Simulation summary

GGA-PBEsol predicts that Ag2Al (space group Cmmm, No. 65) has a cell volume of 193.3 Å³ and a number of formula units Z of 4.

HISS predicts that C4Si2VW (space group P3m1, No. 156) has a cell volume (8 atoms) of 87.58 Å³.

r²SCAN predicts that AlCoSc (space group Cmcm, No. 63) has a cell volume of 372.5 Å³, a number of atoms in the cell of 24 and a volume per atom of 15.52 Å³.

PET-OMat-S (machine-learned potential) predicts that GdSc4 (space group I4/mmm, No. 139) has a cell volume (Z = 2) of 261.0 Å³.

GGA-PBE predicts that Lu (space group P63/mmc, No. 194) has a cell volume of 58.39 Å³ and a number of atoms in the cell of 2.

GGA-PBEsol gives As3NSc4 (space group Pm-3m, No. 221) a cell volume of 143.0 Å³ and a number of atoms in the cell of 8.

r²SCAN+SOC gives ordered K0.2Na0.8Br (space group R-3m, No. 166) a cell volume (hexagonal axes, 30 atoms) of 842.8 Å³.

r²SCAN gives GeMo (space group P213, No. 198) a cell volume of 122.8 Å³ and a number of atoms in the cell of 8.

GGA-PBEsol predicts that Pb2HfGeSi2N8 (space group Cm) has a cell volume of 330.9 Å³ and a number of atoms in the cell of 28.

r²SCAN+rVV10 gives IrRuSe6Ta (space group Cm, No. 8) a cell volume of 356.0 Å³, a number of atoms in the cell of 18 and a volume per atom of 19.78 Å³.

r²SCAN gives Ba4CuPt2Sb4Zn (space group Imm2, No. 44) a cell volume of 722.0 Å³ and a number of formula units Z of 2.

r²SCAN gives AsBi2Ca4SbZn2 (space group Cm, No. 8) a cell volume of 551.4 Å³ and a number of formula units Z of 2.

r²SCAN predicts that CdGa4Ni3PbRh2 (space group P4/nmm, No. 129) has a cell volume (Z = 2) of 323.0 Å³ and a volume per atom of 14.68 Å³.

r²SCAN+rVV10 gives Li2ScNpTe4 (space group P2/m) a cell volume of 222.8 Å³, a number of formula units Z of 1 and a volume per atom of 27.85 Å³.

HSE gives Cu2MgS4Ti (space group I-4, No. 82) a cell volume of 316.9 Å³ and a number of atoms in the cell of 16.

r²SCAN predicts that CuNiV2 (space group C2/m, No. 12) has a cell volume of 191.4 Å³ and a number of atoms in the cell of 16.

r²SCAN+rVV10 gives Cl3Ga (space group P-31m, No. 162) a cell volume (8 atoms) of 183.8 Å³.

r²SCAN gives PtTb4Zn3 (space group P4/mmm, No. 123) a cell volume (Z = 1) of 177.4 Å³ and a volume per atom of 22.17 Å³.

MACE-MPA-0 (machine-learned potential) predicts that AsTa (space group R3m, No. 160) has a cell volume (hexagonal axes) of 211.3 Å³ and a number of atoms in the cell of 12.

HSE06+D3 predicts that AsHg3ITe4 (space group P63mc, No. 186) has a cell volume (18 atoms) of 562.3 Å³.

rev-vdW-DF2 gives NbS8TaWZr (space group Cm, No. 8) a cell volume (Z = 2) of 471.9 Å³.

r²SCAN predicts that Pd2Li13 (space group P-1) has a cell volume of 261.4 Å³ and a number of formula units Z of 1.

PET-OMAD-S (machine-learned potential) predicts that CdPbTe2 (space group Cm, No. 8) has a cell volume of 719.2 Å³ and a number of formula units Z of 6.

rigid-ion Morse (force field) predicts that β-quartz GeO2 (space group P6222) has a cell volume (Z = 3) of 153.8 Å³ and a volume per atom of 17.09 Å³.